First-principles data

Calculations on the zinc gallium tin nitride ZnGa2SnN4 (I-42m) with G0W0 from r2SCAN, before the exciton yield a calculated QP gap Eg (G₀W₀, no e–h interaction) of 2.02 eV.